{"compound": "Rh4Ge3Si", "space_group": "No. 6", "method": "DFT-r2SCAN", "free-carrier plasma energy without interband screening [eV]": 3.48, "minimum unscreened plasma energy over polarizations [eV]": 1.92, "opaque-surface solar absorptance α_sol [%]": 52, "visible transmittance T_vis at a film thickness of 10 nm [%]": 20, "average interband ε₂ between 800 and 2500 nm": 10}
{"compound": "copper zinc silicide Cu5ZnSi", "space_group": "No. 63", "method": "DFT-r2SCAN", "free-carrier plasma energy without interband screening [eV]": 5.94, "minimum unscreened plasma energy over polarizations [eV]": 5.13, "lowest plasmon energy [eV]": 14.90, "Q_LSP (−ε′/ε″) at 633 nm": 0.42, "opaque-surface solar absorptance α_sol [%]": 32, "visible transmittance T_vis at a film thickness of 10 nm [%]": 22}
{"compound": "nickel tin boride Ni21SnB20", "space_group": "No. 221", "method": "DFT-r2SCAN", "free-carrier plasma energy without interband screening [eV]": 2.27, "lowest plasmon energy [eV]": 11.65, "Q_LSP (−ε′/ε″) at 633 nm": 0.34, "opaque-surface solar absorptance α_sol [%]": 45, "visible transmittance T_vis at a film thickness of 10 nm [%]": 35, "average interband ε₂ between 800 and 2500 nm": 35}
{"compound": "Tb-Pt-Sn compound TbPt2Sn", "space_group": "No. 194", "method": "DFT-r2SCAN", "free-carrier plasma energy without interband screening [eV]": 4.88, "minimum unscreened plasma energy over polarizations [eV]": 3.38, "lowest plasmon energy [eV]": 13.57, "Q_LSP (−ε′/ε″) at 633 nm": 0.27, "opaque-surface solar absorptance α_sol [%]": 43, "visible transmittance T_vis at a film thickness of 10 nm [%]": 44}
{"compound": "V2Ir3Pt", "space_group": "Cmmm", "method": "DFT-r2SCAN", "free-carrier plasma energy without interband screening [eV]": 4.55, "minimum unscreened plasma energy over polarizations [eV]": 4.18, "opaque-surface solar absorptance α_sol [%]": 33, "visible transmittance T_vis at a film thickness of 10 nm [%]": 9, "hyperbolic spectral bandwidth Δ(ħω) [eV]": 0.00, "average interband ε₂ between 800 and 2500 nm": 60}
{"compound": "Zr-In-Ga compound Zr12In3Ga", "space_group": "No. 123", "method": "DFT-r2SCAN", "free-carrier plasma energy without interband screening [eV]": 3.46, "minimum unscreened plasma energy over polarizations [eV]": 3.32, "lowest plasmon energy [eV]": 15.89, "Q_LSP (−ε′/ε″) at 633 nm": 0.07, "opaque-surface solar absorptance α_sol [%]": 38, "visible transmittance T_vis at a film thickness of 10 nm [%]": 21}
{"compound": "Ta-Cu-Zn compound TaCu2Zn3", "space_group": "No. 123", "method": "DFT-r2SCAN", "free-carrier plasma energy without interband screening [eV]": 6.27, "minimum unscreened plasma energy over polarizations [eV]": 5.05, "lowest plasmon energy [eV]": 15.95, "Q_LSP (−ε′/ε″) at 633 nm": 0.23, "opaque-surface solar absorptance α_sol [%]": 36, "visible transmittance T_vis at a film thickness of 10 nm [%]": 31}
{"compound": "Zr3PSe3", "space_group": "No. 11", "method": "DFT-r2SCAN", "free-carrier plasma energy without interband screening [eV]": 2.96, "minimum unscreened plasma energy over polarizations [eV]": 1.18, "lowest plasmon energy [eV]": 18.91, "opaque-surface solar absorptance α_sol [%]": 56, "visible transmittance T_vis at a film thickness of 10 nm [%]": 38, "hyperbolic spectral bandwidth Δ(ħω) [eV]": 0.32}